BiMn2S in R-3m | DFT-PBEsol | unit cell volume (hexagonal axes) 208.4 Å³ | number of atoms in the cell 12
CaO4Sc2 in Fd-3m | r2SCAN+D3(BJ) | volume of the conventional unit cell 738.4 Å³ | number of formula units Z 8
CuFeIr6 in P4/mmm | DFT (r2SCAN) (remark: doubtful) | unit cell volume 110.2 Å³ | number of atoms in the cell 8 | volume per atom 13.78 Å³
hexagonal PZr in P6_3/mmc | DFT (r2SCAN) | cell volume (Z = 4) 149.7 Å³
Sn in R-3m | DFT (r2SCAN) | cell volume (hexagonal axes, 9 atoms) 244.5 Å³
Hf16N28Y11 in R-3m | DFT (r2SCAN) | volume of the unit cell (hexagonal axes) 2120 Å³ | number of atoms in the cell 165
NaCl-type LuS | DFT (r2SCAN) | volume of the unit cell 155.3 Å³ | number of formula units Z 4
Cu2Ir in P-3m1 | CHGNet 0.3.0 (machine-learned potential) | cell volume 39.42 Å³ | number of atoms in the cell 3
Rb2CsKAg4Te4 in C2/m | PET-OMat-S (machine-learned potential) | unit cell volume (24 atoms) 869.7 Å³
Gd2S3-type O3Sc2 in Pnma | DFT (r2SCAN) | volume of the unit cell (Z = 4) 206.4 Å³
As2Ba4Te in P-4 | r2SCAN+rVV10 | cell volume 1027 Å³ | number of formula units Z 4 | volume per atom 36.68 Å³
wurtzite GaP | PET-MAD-S 1.6 (machine-learned potential) | unit cell volume 80.95 Å³ | number of atoms in the cell 4